DFT results

At the r2SCAN+rVV10 level, Ag2 Cl6 Mn1 Pb1 in No. 148 shows a cell volume V (hexagonal axes, Z = 3) of 759.0 Å³. At the PET-OMat-S (machine-learned potential) level, Ga1 Mg1 Pd2 in No. 123 shows a cell volume V of 61.56 Å³ and a number of formula units Z of 1. At the LDA level, Ag1 Ba4 P1 in No. 10 shows a cell volume V of 260.5 Å³ and a number of formula units Z of 1. According to PBE, As1 P1 Pb1 Ru1 in No. 156 has a cell volume V (Z = 1) of 99.09 Å³.